Calculated properties

## Ti2Te3 (titanium telluride) [R-3, No. 148]
PBEsol+DMFT results
electronic heat capacity coefficient γ: 11.100 mJ/(mol K²)

## intermetallic VNiPd [Imm2, No. 44]
DFT-r2SCAN results
energy above hull: 54 meV/atom
cohesive energy: 4.69 eV/atom
states at Fermi level: 0.64 per eV per atom
unenhanced Sommerfeld coefficient: 4.50 mJ/(mol K²)
density: 9.37 g/cm³

## intermetallic ZrFeGa [Imma, No. 74]
DFT-r2SCAN results
energy above hull: 68 meV/atom
cohesive energy: 4.81 eV/atom
states at Fermi level: 0.59 per eV per atom
unenhanced Sommerfeld coefficient: 4.14 mJ/(mol K²)
density: 7.56 g/cm³

## YMg14Cu [P-6m2]
DFT-r2SCAN results
energy above hull: 75 meV/atom
cohesive energy: 1.97 eV/atom
states at Fermi level: 0.44 per eV per atom
unenhanced Sommerfeld coefficient: 16.5 mJ/(mol K²)
density: 2.27 g/cm³

## CaNiC2 (calcium nickel carbide) [Amm2, No. 38]
PET-OMAD-S (machine-learned potential) results
lowest optical phonon at the zone centre (negative if imaginary): 193.5 cm⁻¹
mean linear thermal expansion coefficient at 300 K: 9.051 10⁻⁶/K
mean Grüneisen parameter at 300 K: 1.199
heat capacity at constant pressure at 300 K: 74.60 J/(mol K)
entropy at 298.15 K: 72.84 J/(mol K)

## intermetallic Zr2IrPd [P21/m, No. 11]
DFT-r2SCAN results
energy above hull: 0.0 meV/atom
cohesive energy: 6.51 eV/atom
states at Fermi level: 0.72 per eV per atom
unenhanced Sommerfeld coefficient: 6.84 mJ/(mol K²)
density: 10.69 g/cm³
formation energy with spin-orbit coupling: -0.858 eV/atom

## CoAsTe [Pmn21, No. 31]
PBEsol+DMFT results
electronic heat capacity coefficient γ: 1.863 mJ/(mol K²)

## SrMgAgAu2 [I-4m2]
DFT-r2SCAN results
energy above hull: 25 meV/atom
cohesive energy: 3.21 eV/atom
states at Fermi level: 0.35 per eV per atom
unenhanced Sommerfeld coefficient: 4.15 mJ/(mol K²)
density: 8.88 g/cm³
formation energy with spin-orbit coupling: -0.568 eV/atom

## HgSnSe (mercury tin selenide) [P3m1, No. 156]
r2SCAN+rVV10 results
energy above hull: 82 meV/atom
cohesive energy: 2.54 eV/atom
states at Fermi level: 0.13 per eV per atom
unenhanced Sommerfeld coefficient: 0.90 mJ/(mol K²)
density: 8.02 g/cm³
formation energy with spin-orbit coupling: -0.223 eV/atom

## amorphous Mo-Si alloy (23 at.% Si, balance Mo)
DFT-r2SCAN results
remark: a learned potential made the glass
states at Fermi level: 0.67 per eV per atom
bare Sommerfeld coefficient: 1.9 ×10⁻⁴ k_B/K per atom

## NbV2S (niobium vanadium sulfide) [Cmcm, No. 63]
DFT-r2SCAN results
energy above hull: 50 meV/atom
cohesive energy: 5.32 eV/atom
states at Fermi level: 0.88 per eV per atom
unenhanced Sommerfeld coefficient: 8.32 mJ/(mol K²)
density: 6.89 g/cm³

## NbPtGe (niobium platinum germanide) [Pnma, No. 62]
DFT-r2SCAN results
energy above hull: 0.0 meV/atom
cohesive energy: 5.91 eV/atom
states at Fermi level: 0.53 per eV per atom
unenhanced Sommerfeld coefficient: 3.75 mJ/(mol K²)
density: 12.45 g/cm³
formation energy with spin-orbit coupling: -0.570 eV/atom

## Ba3SSe2 [P-3m1, No. 164]
PET-OMAD-S (machine-learned potential) results
lowest optical phonon at the zone centre (negative if imaginary): 60.46 cm⁻¹
mean linear thermal expansion coefficient at 300 K: 15.29 10⁻⁶/K
thermal expansion coefficient across the c axis at 300 K: 12.51 10⁻⁶/K
thermal expansion coefficient along the c axis at 300 K: 20.86 10⁻⁶/K
mean Grüneisen parameter at 300 K: 1.549
heat capacity at constant pressure at 300 K: 149.34 J/(mol K)

## intermetallic Ni2Cu2Zn3 [Cmmm, No. 65]
DFT-r2SCAN results
energy above hull: 72 meV/atom
cohesive energy: 3.18 eV/atom
states at Fermi level: 0.33 per eV per atom
unenhanced Sommerfeld coefficient: 5.39 mJ/(mol K²)
density: 8.71 g/cm³

## V4CN3 [Cmm2], on the lattice of Ta4CN3
PBEsol+DMFT results
electronic heat capacity coefficient γ: 24.312 mJ/(mol K²)

## PaHBrCl [R3m, No. 160]
r2SCAN+rVV10 results
energy above hull: 1 meV/atom
cohesive energy: 4.44 eV/atom
states at Fermi level: 0.04 per eV per atom
unenhanced Sommerfeld coefficient: 0.40 mJ/(mol K²)
density: 6.55 g/cm³
formation energy with spin-orbit coupling: -1.421 eV/atom

## intermetallic Fe3Ni2 [R-3m, No. 166]
r2SCAN, quasi-harmonic to first order, at constant pressure, with the electrons' part, if any results
heat capacity at constant pressure at 300 K by r2SCAN: 120.5 J/(mol K)

## intermetallic Mg4MnPd15 [P4/mmm, No. 123]
DFT-r2SCAN results
energy above hull: 7 meV/atom
cohesive energy: 4.02 eV/atom
states at Fermi level: 0.89 per eV per atom
unenhanced Sommerfeld coefficient: 41.8 mJ/(mol K²)
density: 9.60 g/cm³

## Na2PaPuS4 [P2/m]
DFT-r2SCAN results
energy above hull: 35 meV/atom
cohesive energy: 4.78 eV/atom
states at Fermi level: 0.32 per eV per atom
unenhanced Sommerfeld coefficient: 6.08 mJ/(mol K²)
density: 5.74 g/cm³
formation energy with spin-orbit coupling: -1.817 eV/atom

## tetragonal Nb5Ge3
DFT-r2SCAN results
vibrational entropy (50 K): 14.4 J/(mol K)
vibrational entropy (100 K): 68.0 J/(mol K)
vibrational entropy (200 K): 169.6 J/(mol K)
vibrational entropy (298 K): 240.8 J/(mol K)
vibrational entropy (600 K): 375.2 J/(mol K)
vibrational entropy (1000 K): 476.0 J/(mol K)

## intermetallic CoAl4 [I4/mmm, No. 139]
PBEsol+DMFT results
electronic heat capacity coefficient γ: 6.245 mJ/(mol K²)

## intermetallic Sc2Fe3Co [P63/mmc, No. 194]
DFT-r2SCAN results
energy above hull: 22 meV/atom
cohesive energy: 4.69 eV/atom
states at Fermi level: 0.37 per eV per atom
unenhanced Sommerfeld coefficient: 5.16 mJ/(mol K²)
density: 6.02 g/cm³

## BiTiSbO6 [P-31c, No. 163]
DFT-r2SCAN results
isochoric heat capacity (50 K): 33.3 J/(mol K)
isochoric heat capacity (100 K): 72.0 J/(mol K)
isochoric heat capacity (200 K): 135.0 J/(mol K)
isochoric heat capacity (298 K): 171.9 J/(mol K)
isochoric heat capacity (600 K): 207.9 J/(mol K)
isochoric heat capacity (1000 K): 218.7 J/(mol K)

## Ba2YCu5S6 (barium yttrium copper sulfide) [C2/m, No. 12]
DFT-r2SCAN results
isochoric heat capacity (50 K): 118 J/(mol K)
isochoric heat capacity (100 K): 224 J/(mol K)
isochoric heat capacity (200 K): 304 J/(mol K)
isochoric heat capacity (298 K): 328 J/(mol K)
isochoric heat capacity (600 K): 343 J/(mol K)
isochoric heat capacity (1000 K): 347 J/(mol K)